Simulation summary

Cs2HgF4 (space group I4/mmm), V_Hg^{0}, Hg-rich / r2SCAN meta-GGA / unrelaxed formation energy 5.89 eV
YScO3 (yttrium scandate) (space group P6_3cm), V_O^{0}, site 4b at 1/3 2/3 0.25, O-rich / r2SCAN meta-GGA / unrelaxed formation energy 6.80 eV / change of net moment 0.0 μB
SrAcAl3O7 (space group Cmm2), V_Sr^{0}, Sr-rich / r2SCAN meta-GGA / unrelaxed formation energy 11.81 eV / change of net moment 2 μB
W5Si3-type pentavanadium trisilicide, v_V^{0}, site 16k at 0.07 0.22 0, V-rich / r2SCAN meta-GGA / unrelaxed formation energy 3.23 eV / change of net moment 0.0 μB
CaLa2Cu2O6 (space group I4/mmm), V_Ca^{0}, Ca-rich / r2SCAN meta-GGA / unrelaxed formation energy 8.08 eV / change of net moment 0.1 μB
GeV4Se8 (space group I-4m2), v_V^{0}, V-rich / r2SCAN meta-GGA / unrelaxed formation energy 3.46 eV
SrMn2Sb2 (space group P-3m1), V_Mn^{0}, Mn-rich / r2SCAN+rVV10 / unrelaxed formation energy 1.48 eV / change of net moment 5 μB
α-magnesium nitride, V_N^{0}, site 8a at 0 0 0, N-rich / r2SCAN meta-GGA / unrelaxed formation energy 4.29 eV
Y8Co5 (space group P21/c), neutral Co vacancy, site 4e at 0.34 0.03 0.22, Co-rich / r2SCAN meta-GGA / unrelaxed formation energy 0.69 eV / change of net moment 0.2 μB
Mg15ZnO16 (space group P4/mmm), V_Mg^{0}, site 1b at 0 0 0.5, Mg-rich / r2SCAN meta-GGA / unrelaxed formation energy 9.29 eV / change of net moment 2 μB
BaC2O4·2H2O (space group P2_1/c), V_O^{0}, site 4e at 0.35 0.25 0.85, O-rich / r2SCAN+rVV10 / unrelaxed formation energy 6.55 eV / change of net moment 0.0 μB
YCuIn (space group P-62m), V_Y^{0}, Y-rich / r2SCAN meta-GGA / unrelaxed formation energy 3.32 eV / change of net moment 0.0 μB